DFT results

Compound; Space group; Case; Functional; Remark; Result
Ca2PaF11; Ibam; -; DFT-r2SCAN; -; "nearest neighbours (F–F) 1.70 Å; nearest neighbours (Pa–F) 2.20 Å; nearest neighbours (Ca–F) 2.23 Å"
BaZn2(PO4)2; P2_1/c; calculated at 300 K; DFT-r2SCAN; -; isochoric heat capacity 1.93 MJ/(m³ K)
AgIn2Po3I; Cm; -; r²SCAN+rVV10; -; "band centre from the valence band top (filled shells, Po 6p) -2.48 eV; electrons per atom (filled shells, I 5p) 5.3; band centre from the valence band top (filled shells, I 5p) -2.94 eV"
trigonal silica(10-10) deposited on orthorhombic disilicon dinitride oxide (110); -; -; r²SCAN+rVV10; -; shortest distance across 1.62 Å
Cs2RbTiBr6; Pmmn; -; r²SCAN+U+rVV10; -; formation energy -1.81 eV/atom
tetragonal FeNi(100) deposited on cuprite cuprous oxide (110); -; -; r²SCAN+rVV10; this method failed a lab check: work of separation; work of separation 2.57 J/m²
Ba2RhPtGa; P4/nmm; -; DFT-r2SCAN; -; "shear modulus 18.1 GPa; Young's modulus 47.4 GPa; Poisson ratio 0.31; density 7.24 g/cm³; hydrostatic bulk modulus 39.7 GPa; universal anisotropy index 1.3"
Fe57B22Ni14Si7 amorphous alloy; -; -; DFT-r2SCAN; a learned potential made the glass; density 7.20 g/cm³